Computed values

PBE+D3 gives hexagonal Li3P (P63/mmc) a unit cell volume of 111.1 Å³ and a number of atoms in the cell of 8.

LDA predicts that RuCuAl4 intermetallic (C2/m, monoclinic) has a unit cell volume (Z = 2) of 162.1 Å³.

PBEsol gives HgBi2 intermetallic (P-3m1, trigonal) a unit cell volume (3 atoms) of 92.92 Å³.

MACE-MPA-0 (machine-learned potential) predicts that Be2PN3 (Cmc21, orthorhombic) has a unit cell volume of 190.0 Å³ and a number of atoms in the cell of 24.

PET-OMat-S (machine-learned potential) predicts that ordered Ga0.5In0.5N (P3m1, trigonal) has a unit cell volume of 55.62 Å³ and a number of atoms in the cell of 4.

PET-MAD-S 1.6 (machine-learned potential) predicts that PbSnHfTiO6 (F-43m, cubic) has a unit cell volume (40 atoms) of 521.0 Å³.

PET-OMat-S (machine-learned potential) predicts that In2Al4PSb5 (Cm, monoclinic) has a unit cell volume (24 atoms) of 731.7 Å³.

HSE06+D3(BJ) predicts that PS2 (C2, monoclinic) has a unit cell volume (Z = 8) of 517.5 Å³ and a volume per atom of 21.56 Å³.

PBEsol predicts that SnPbSeTe (I-4m2, tetragonal) has a unit cell volume of 476.4 Å³ and a number of formula units Z of 4.

PBEsol predicts that Pt3Al4 intermetallic (C2/m, monoclinic) has a unit cell volume (14 atoms) of 238.3 Å³.

r2SCAN+rVV10 gives Rb2Ce2USe6 (rubidium cerium uranium selenide) (C2/m, monoclinic) a unit cell volume of 768.9 Å³, a number of formula units Z of 2 and a volume per atom of 34.95 Å³.

r2SCAN+rVV10 predicts that Mn2RuGa3 intermetallic (P4/mmm, tetragonal) has a unit cell volume (Z = 1) of 83.92 Å³.

PBE gives PbFCl-type SrFCl a unit cell volume (Z = 2) of 122.5 Å³ and a volume per atom of 20.41 Å³.

r2SCAN predicts that CsReF8 (cesium rhenium fluoride) (P4/nmm, tetragonal) has a unit cell volume of 316.4 Å³ and a number of atoms in the cell of 20.

r2SCAN gives pre-perovskite PbTiO3 (I4/m, tetragonal) a unit cell volume (Z = 8) of 588.4 Å³.

r2SCAN predicts that TlBa3In2O3 (Pmma) has a unit cell volume (18 atoms) of 426.6 Å³.

vdW-DF-cx predicts that 3R-MoSe2 has a unit cell volume (hexagonal axes) of 184.1 Å³ and a number of atoms in the cell of 9.

r2SCAN gives Mg2InTaO6 (magnesium indium tantalum oxide) (R3, rhombohedral) a unit cell volume (hexagonal axes, 30 atoms) of 338.1 Å³.

PBEsol predicts that Ba3CaSn2O9 (P-3m1) has a unit cell volume of 225.8 Å³ and a number of formula units Z of 1.

MACE-MPA-0+D3(BJ) (machine-learned potential) predicts that NaAgIn2S2Te2 (C2, monoclinic) has a unit cell volume (16 atoms) of 460.6 Å³.

r2SCAN predicts that MgAl intermetallic (P-6m2, hexagonal) has a unit cell volume (Z = 1) of 37.90 Å³.

PBE predicts that La3YAl4O12 (Im-3m) has a unit cell volume (Z = 2) of 434.4 Å³.

CHGNet 0.3.0 (machine-learned potential) gives CdTe (cadmium telluride) a unit cell volume of 292.1 Å³, a number of atoms in the cell of 8 and a volume per atom of 36.51 Å³.

revPBE+D3 gives Tl2SeO4 (Pnma) (remark: D3 may have made this false) a unit cell volume of 587.7 Å³ and a number of atoms in the cell of 28.